Calculated properties

Nd7Ru8O24 (Pm), double counting: fixed, bands: r2scan, kelvin: 600 by r2SCAN+DMFT at 600 K with a fixed double counting, paramagnetic, with an assumed rate for phonons -> DMFT resistivity in the paramagnetic state at 600 K 312 micro-ohm cm